{"compound": "cubic Pd2SbZn", "space_group": "Fm-3m, cubic", "method": "DFT-r2SCAN", "cell volume [Å³]": 262.4, "number of formula units Z": 4, "volume per atom [Å³]": 16.40}
{"compound": "orthorhombic CCr2V", "space_group": "Cmcm, orthorhombic", "method": "DFT-r2SCAN", "cell volume [Å³]": 157.8, "number of formula units Z": 4, "volume per atom [Å³]": 9.860}
{"compound": "trigonal Li2Nb2SSe3", "space_group": "P3m1, trigonal", "method": "DFT-PBEsol", "cell volume [Å³]": 137.0, "number of formula units Z": 1}
{"compound": "tetragonal AgO4S", "space_group": "I-4, tetragonal", "method": "DFT-r2SCAN", "cell volume [Å³]": 162.6, "number of formula units Z": 2}
{"compound": "orthorhombic BaHgS2", "space_group": "Cmc21, orthorhombic", "method": "vdW-DF-cx", "cell volume [Å³]": 428.2, "number of atoms in the cell": 16}
{"compound": "BaMg2Cu3", "space_group": "P4/mmm", "method": "DFT-HSE06", "cell volume (6 atoms) [Å³]": 122.4}
{"compound": "SbTe5", "space_group": "P2/m", "method": "DFT-HSE06", "cell volume (6 atoms) [Å³]": 195.7}
{"compound": "hexagonal LaNi3Zn2", "space_group": "P6/mmm, hexagonal", "method": "DFT-r2SCAN", "cell volume [Å³]": 91.39, "number of atoms in the cell": 6}
{"compound": "cubic BiPtY", "space_group": "F-43m, cubic", "method": "DFT-PBE", "cell volume [Å³]": 307.1, "number of atoms in the cell": 12}
{"compound": "tetragonal MoNNb", "space_group": "P4/nmm, tetragonal", "method": "DFT-r2SCAN", "cell volume [Å³]": 74.46, "number of atoms in the cell": 6}
{"compound": "cubic InLaSrZn", "space_group": "F-43m, cubic", "method": "r2SCAN+SOC", "cell volume (16 atoms) [Å³]": 484.2}
{"compound": "orthorhombic AgC4P3", "space_group": "Ima2, orthorhombic", "method": "rev-vdW-DF2", "cell volume (Z = 4) [Å³]": 638.1, "volume per atom [Å³]": 19.94}
{"compound": "orthorhombic Ag2HfSeTe2", "space_group": "Cmc21, orthorhombic", "method": "DFT-PBEsol", "cell volume [Å³]": 590.1, "number of atoms in the cell": 24, "volume per atom [Å³]": 24.59}
{"compound": "GaS", "space_group": "P63mc", "method": "PBE+D3(BJ)", "cell volume [Å³]": 344.2, "number of formula units Z": 8}
{"compound": "tetragonal O4SiSn", "space_group": "I41/a, tetragonal", "method": "rigid-ion Morse (force field)", "cell volume (24 atoms) [Å³]": 243.5}
{"compound": "Mg3Ga2O4", "space_group": "P21/m", "method": "DFT-r2SCAN", "cell volume [Å³]": 796.3, "number of atoms in the cell": 72}